monoclinic PdPbH$_2$F$_8$ (space group C2/m, No. 12) | r2SCAN+rVV10 | Bader partial charge averaged over Pb sites 1.67 e | Bader partial charge averaged over Pd sites 1.89 e | Bader partial charge averaged over H sites 0.75 e | Bader partial charge averaged over F sites -0.63 e
monoclinic RhAuF$_5$ (space group C2/c, No. 15) | r2SCAN meta-GGA | Bader partial charge averaged over Au sites 1.21 e | Bader partial charge averaged over Rh sites 1.73 e | Bader partial charge averaged over F sites -0.59 e
tetragonal Pd$_{12}$HfMg$_3$ (space group P4/mmm, No. 123) | r2SCAN meta-GGA | Bader partial charge averaged over Mg sites 1.62 e | Bader partial charge averaged over Hf sites 1.86 e | Bader partial charge averaged over Pd sites -0.56 e
MnFeTi(PO4)3 (space group R3c) | r2SCAN+U | Bader partial charge averaged over Mn sites 1.64 e | Bader partial charge averaged over Fe sites 2.07 e | Bader partial charge averaged over Ti sites 2.49 e | Bader partial charge averaged over P sites 3.91 e | Bader partial charge averaged over O sites -1.49 e
CaAg4Al4 (space group I4/m) | r2SCAN meta-GGA | Bader partial charge averaged over Ca sites 1.49 e | Bader partial charge averaged over Ag sites -1.55 e | Bader partial charge averaged over Al sites 1.18 e
orthorhombic AgPd$_3$Sr$_4$ (space group Pmm2, No. 25) | r2SCAN meta-GGA | Bader partial charge averaged over Sr sites 1.30 e | Bader partial charge averaged over Pd sites -1.38 e | Bader partial charge averaged over Ag sites -1.08 e
tetragonal Li$_2$TeO$_4$ (space group P4$_1$22, No. 91) | r2SCAN meta-GGA | Bader partial charge averaged over Li sites 0.91 e | Bader partial charge averaged over Te sites 3.37 e | Bader partial charge averaged over O sites -1.30 e
orthorhombic ThEu$_2$H$_8$ (space group Immm, No. 71) | r2SCAN meta-GGA | Bader partial charge averaged over Eu sites 1.48 e | Bader partial charge averaged over Th sites 2.21 e | Bader partial charge averaged over H sites -0.65 e
tetragonal Ga$_5$Nb$_2$ (space group P4/mbm, No. 127) | r2SCAN meta-GGA | Bader partial charge averaged over Nb sites 0.73 e | Bader partial charge averaged over Ga sites -0.29 e
orthorhombic Ag$_2$ZrFr$_2$Po$_4$ (space group C222, No. 21) | r2SCAN+rVV10 | Bader partial charge averaged over Fr sites 0.75 e | Bader partial charge averaged over Zr sites 1.59 e | Bader partial charge averaged over Ag sites -0.04 e | Bader partial charge averaged over Po sites -0.75 e
monoclinic GdRb$_3$F$_6$ (space group C2, No. 5) | r2SCAN meta-GGA | Bader partial charge averaged over Rb sites 0.91 e | Bader partial charge averaged over Gd sites 2.30 e | Bader partial charge averaged over F sites -0.84 e
Na2LaYF8 (space group I-4m2) | r2SCAN meta-GGA | Bader partial charge averaged over Na sites 0.91 e | Bader partial charge averaged over La sites 2.36 e | Bader partial charge averaged over Y sites 2.41 e | Bader partial charge averaged over F sites -0.83 e